Simulation summary

TiMnLiF6 (P321) by r2SCAN+U => saturation magnetization 0.45 T
CdCaI4 (C2/m), selenium at the iodine position (Se_I) (next to 1 Ca and 2 Cd), 1 in 24 by N12-SX => theoretical widest DOS gap near the Fermi level E_F 1.849 eV, theoretical energy separation between the highest filled and lowest empty states 1.241 eV, net μ_spin per cell 1 Bohr magnetons, largest single-site spin moment (m_max) 0.492 Bohr magnetons
Sn6NiTm2 (Cmmm), (001) facet, terminated by a half-occupied layer of Tm2Sn2 over NiSn4 by DFT-r2SCAN => surface energy per unit area 1.1 J/m2
Mg2GaSbO6 (R3), at 300 K by DFT-r2SCAN => lattice thermal conductivity (k_L) 12 W m⁻¹ K⁻¹, isotopically pure lattice thermal conductivity 13 W m⁻¹ K⁻¹, lattice thermal conductivity at a grain size of 100 nm 6.8 W m⁻¹ K⁻¹, lattice heat diffusivity 4.3 mm²/s, ρc_v 2.92 MJ/(m³ K), anharmonic phonon linewidth as a percentage of phonon frequency (weighted by heat capacity) 1.2
YCrB2O6 (R-3) by r2SCAN+U+rVV10 => ρ 4.25 g/cm³, energy relative to the most stable decomposition products 18 meV/atom
Ga2Ca5N4 (Cmce) by MS0 (remark: doubtful: it includes the strain energy of another functional's geometry) => formation energy from the elements -0.8 eV atom⁻¹
Al5Ru (Pmmm) by DFT-PBEsol => lowest zone-center optical phonon frequency (negative if imaginary) 132.7 cm-1
Li3InBi2 (I-42d), (102) surface by r2SCAN+rVV10 => surface energy per unit area 0.5 J/m2
In2AsP(001) with a ZrTe3 overlayer by r2SCAN with HSE06 band edges (remark: this method failed its lab check) => Schottky barrier to the conduction band -0.17 eV, Schottky barrier to the valence band 0.92 eV
CuNi2FeN (P4/mmm) by r2SCAN with spin–orbit coupling => orbital moment per Fe atom (M ∥ c) 0.055 Bohr magnetons
ZnSr2As2 (Ibam) by r2SCAN+rVV10 shifted to the HSE06 gap => refractive index n_a at 589 nm 3.42, refractive index n_b at 589 nm 3.46, refractive index for 589 nm light polarised parallel to the c-axis 3.66
PtMo5Ta6 (Immm) by DFT-r2SCAN => volume per atom 17 Å3/atom
BaMn2Ge2 (I4/mmm), (100) surface, 6.0 Å film by DFT-HSE06 (remark: doubtful) => WF 3.2 eV
ScHf4C3N2 (R-3m) by DFT-r2SCAN => R at λ = 450 nm 35 %, R at λ = 550 nm 35 %, R at λ = 633 nm 28 %, R at λ = 650 nm 29 %
MgCeTl2Se4 (P2/m) by r2SCAN+rVV10 => distance to the convex hull 33 meV/atom, atomisation energy per atom 3.94 eV atom⁻¹, ρ 6.68 g/cm³, ΔE_f with SOC -1.194 eV atom⁻¹
Bi2S3O12 (R-3), free carriers (electrons) by r2SCAN with spin–orbit coupling => thermoelectric power (TEP) at 900 K with doping of 1e+18 per cubic centimetre -726 μV/K, thermoelectric power (TEP) at 900 K with doping of 1e+19 per cubic centimetre -528 μV/K, thermoelectric power (TEP) at 900 K with doping of 1e+20 per cubic centimetre -329 μV/K, thermoelectric power (TEP) at 900 K with doping of 1e+21 per cubic centimetre -124 μV/K
MgSbTe3 (P-3m1), no spin by r2SCAN+rVV10 => formation energy from the elements -0.4 eV atom⁻¹
ZnCu2Ca2 (C2/c) by DFT-r2SCAN => stiffness coefficient c44 20.5 GPa, stiffness coefficient c55 33.8 GPa, stiffness coefficient c66 15.2 GPa, stiffness coefficient c15 -8.1 GPa, stiffness coefficient c25 3.5 GPa, stiffness coefficient c35 -5.2 GPa
PuK2O2F4 (C2/m) by DFT-r2SCAN => electron effective mass m_n* (density of states) 21 m_e, effective density of states in the conduction band at 300 K 2.3e+21 cm⁻³, energy separation to the next conduction band of the same spin 0.23 eV, opposite-spin CB edge relative to the overall CB minimum 0.37 eV, hole effective mass m_p* 46 m_e, effective hole mass for density of states calculations 20 m_e
Na2Si2O5 (P21/c), free carriers (electrons) by r2SCAN with spin–orbit coupling => thermoelectric power (TEP) at 600 K with doping of 1e+18 per cubic centimetre -495 μV/K, thermoelectric power (TEP) at 600 K with doping of 1e+19 per cubic centimetre -300 μV/K, thermoelectric power (TEP) at 600 K with doping of 1e+20 per cubic centimetre -127 μV/K
Bi2CoRhO6 (P21/c) by r2SCAN+U => theoretical energy gap 0.0 eV
BiSn2Rb2P (P3m1) by r2SCAN+rVV10 => D(E_F) with spin-orbit interaction 0.04 per eV per atom
AlB4N5 (I-4m2), -2% uniaxial strain along [110] by GFN1-xTB (tight binding) => volume per atom 7 Å3/atom
IrPd3Se8 (R-3m) by r2SCAN+rVV10 => optical absorption per unit volume of a small spherical particle in water between 400 and 700 nm 17 μm²/μm³, optical absorption per unit volume of a small spherical particle in water between 700 and 1350 nm 5.3 μm²/μm³